1. ordered CuIn0.5Al0.5O2 [P2/m, No. 10]: DFT-r2SCAN unit cell volume 93.87 Å³, number of atoms in the cell 8